Calculated properties

r²SCAN predicts that VWO4 [No. 18] has a formation energy of -2.38 eV per atom.
GGA-PBE predicts that Cr2Fe3Ge2 [No. 160] has a formation energy of -0.03 eV per atom.
GGA-PBEsol predicts that In3NAsSb [No. 8] has a formation energy of 0.09 eV per atom.
AM05 predicts that Zn4SSe2Te [No. 6] (remark: doubtful: it includes the strain energy of another functional's geometry) has a formation energy of -0.57 eV per atom.
r²SCAN predicts that inverse Heusler Fe2RhGe has a formation energy of -0.22 eV per atom.
r²SCAN+rVV10 predicts that RuPo2 [No. 205] has a formation energy of -0.06 eV per atom.
r²SCAN gives Lu2MnFeO6 [P21/c] a formation energy of -2.88 eV per atom.
r²SCAN predicts that Sc3IrC4 [No. 71] has a formation energy of -0.62 eV per atom.